formula & symmetry & theory & result \\
\hline
FrLi3S2 & P-3m1 & PBEsol+SOC & volume of the conventional unit cell (6 atoms) 191.0 Å³; volume per atom 31.84 Å³ \\
Cu2Ni9Zn & P4/mmm, No. 123 & r²SCAN & volume of the conventional unit cell 129.5 Å³; number of atoms in the cell 12 \\
La3O7Ti2 & I4/mmm, No. 139 & r²SCAN & volume of the conventional unit cell 316.1 Å³; number of atoms in the cell 24 \\
Al4Ru5W & P4/mmm, No. 123 & HSE & volume of the conventional unit cell (Z = 1) 135.0 Å³ \\